Computed values

With DFT (r2SCAN), we obtain for HoPdGa(100) (space group Pnma, No. 62) (terminated by Ho over Ga) a work function of 2.85 eV.

With DFT (r2SCAN), we obtain for Mg2Pd3Cu(0001) (space group P-3m1, No. 164) (terminated by a half-occupied layer of Pd over Mg) a work function of 3.79 eV.

With DFT (r2SCAN), we obtain for the (101) surface of Ti4FeNi (space group P4/mmm) (11.3 Å film) a work function of 3.27 eV.

Calculations on the (001) surface of Sc2OsPb (space group P4/mmm) with r2SCAN+rVV10 yield a work function of 4.24 eV.

Calculations on the (001) surface of Eu2Os3B5 (space group C2) (ending in half a plane of Eu over B) with DFT (r2SCAN) yield a work function of 3.22 eV.

Calculations on a (100) film of Ta4WC5 (slab thickness ca. 14 Å, Miller indices {211} in the underlying cubic lattice, Hf substitution at the outermost Ta positions) with mBEEF yield a work function of 3.75 eV.

Calculations on dinickel boride(211) (space group I4/mcm, No. 140) (without spin polarization) with DFT (r2SCAN) yield a work function of 5.23 eV.

With DFT (r2SCAN), we obtain for hexagonal tantalum heminitride(11-21) (space group P-31m, No. 162) (terminated by a half-occupied layer of N over 3 Ta) a work function of 4.18 eV.

With DFT (r2SCAN), we obtain for Pd5AlP(113) (space group P4/mmm, No. 123) a work function of 4.88 eV.

With DFT (r2SCAN), we obtain for the (100) surface of Sc2Nb3Si4 (space group Pnma) (ending in Nb3Si2 over Si) a work function of 4.23 eV.

Calculations on NaTl-type LiCd(100) with DFT (r2SCAN) yield a work function of 3.36 eV.

With DFT (r2SCAN), we obtain for BaRh2Ga2(133) (space group Fddd, No. 70) a work function of 3.58 eV.